At the r²SCAN+rVV10 level, Sr$_{8}$H$_{8}$I$_{5}$Br$_{3}$ in #99 shows a unit cell volume (24 atoms) of 578.2 Å³.

At the EAM (force field) level, Ta$_{5}$Cu in #2 (remark: doubtful: it relaxed to a cell whose proportions differ from the given one's by over 8%) shows a unit cell volume (Z = 1) of 102.1 Å³.

At the PET-MAD-S 1.6 (machine-learned potential) level, CuPt-ordered InGaSb$_{2}$ shows a unit cell volume (hexagonal axes) of 384.1 Å³ and a number of formula units Z of 3.

According to DFT-LDA, Mg3Ir2RhGa3 in P-62m has a unit cell volume (9 atoms) of 134.6 Å³ and a volume per atom of 14.96 Å³.

According to DFT-LDA, CrFe$_{3}$Ge$_{8}$ in #21 has a unit cell volume (Z = 2) of 324.9 Å³ and a volume per atom of 13.54 Å³.

According to DFT-LDA, Cd2AsBr in P3m1 has a unit cell volume (Z = 3) of 344.2 Å³ and a volume per atom of 28.69 Å³.

According to MACE-MPA-0 (machine-learned potential), NaBiO$_{2}$ in #194 has a unit cell volume (8 atoms) of 155.0 Å³.

At the HISS+SOC level, AgAuNiIn in #156 shows a unit cell volume (Z = 1) of 67.54 Å³.

According to r2SCAN meta-GGA, La$_{3}$ScO$_{6}$ in #148 has a unit cell volume (hexagonal axes, Z = 6) of 989.4 Å³.

At the r²SCAN+D4 level, Mg$_{2}$Cd$_{3}$Te$_{5}$ in #119 shows a unit cell volume of 684.5 Å³, a number of formula units Z of 2 and a volume per atom of 34.22 Å³.

At the PET-OMat-S (machine-learned potential) level, MgZr$_{3}$ in #221 shows a unit cell volume (Z = 1) of 89.61 Å³.

According to r²SCAN+D3(BJ), Hf$_{3}$TaS$_{2}$Te$_{5}$Se in #6 has a unit cell volume of 328.0 Å³ and a number of formula units Z of 1.

According to HSEsol, CsHoZnTe$_{3}$ in #63 has a unit cell volume of 841.4 Å³ and a number of atoms in the cell of 24.

At the r²SCAN+rVV10 level, Ta$_{4}$MoS$_{10}$ in #8 shows a unit cell volume of 577.5 Å³, a number of formula units Z of 2 and a volume per atom of 19.25 Å³.

According to DFT (PBEsol), Dy$_{2}$CuAg in #225 has a unit cell volume (Z = 4) of 341.4 Å³.

At the SevenNet-l3i5 (machine-learned potential) level, δ′-Ti2N in I41/amd shows a unit cell volume of 153.1 Å³ and a number of atoms in the cell of 12.

At the MACE-MPA-0 (machine-learned potential) level, Ni$_{2}$RuCuAl$_{2}$ in #115 shows a unit cell volume (Z = 1) of 92.51 Å³ and a volume per atom of 15.42 Å³.

According to DFT (PBE), In3AlAs4 in Cc has a unit cell volume of 894.8 Å³ and a number of formula units Z of 4.

According to r2SCAN meta-GGA, Ga$_{2}$IrO$_{5}$ in #12 has a unit cell volume of 1693 Å³ and a number of formula units Z of 20.

At the WC level, AgCu2Al4 in I4mm shows a unit cell volume (Z = 2) of 206.5 Å³.

According to r2SCAN meta-GGA, In$_{3}$As$_{2}$S in #164 has a unit cell volume (Z = 1) of 135.4 Å³.

According to r2SCAN meta-GGA, Sr(ClO$_{4}$)$_{2}$ in #12 has a unit cell volume of 281.8 Å³ and a number of formula units Z of 2.

According to DFT (PBEsol), Zn2SnSiO6 in R3 has a unit cell volume (hexagonal axes) of 305.6 Å³, a number of formula units Z of 3 and a volume per atom of 10.19 Å³.

According to HSE06+D3, SbPO$_{4}$ in #11 has a unit cell volume of 160.3 Å³ and a number of atoms in the cell of 12.